First-principles data

Ag3Sn (space group Imm2) by r²SCAN → volume of the unit cell 152.0 Å³, number of atoms in the cell 8, volume per atom 19.00 Å³
CaAuAs (space group P63mc) by PET-OMAD-S (machine-learned potential) → conventional cell volume 130.5 Å³, number of atoms in the cell 6
FrInO2 (space group I-42d) by r²SCAN → unit cell volume 350.2 Å³, number of atoms in the cell 16
InCuS2 (space group P3m1) by PBEsol → unit cell volume 75.49 Å³, number of atoms in the cell 4
Ni2Cu3Al3 (space group P4mm) by PBEsol → cell volume V 97.77 Å³, number of formula units Z 1
CrPd5Cu2 (space group I4/mmm) by BEEF-vdW (remark: not the ground state) → unit cell volume (Z = 2) 236.4 Å³
Zr6CoZn2 (space group P-62m) by r²SCAN → volume of the conventional unit cell (9 atoms) 176.8 Å³
V3W5 (space group Im-3m) by PBEsol → conventional cell volume (Z = 2) 233.6 Å³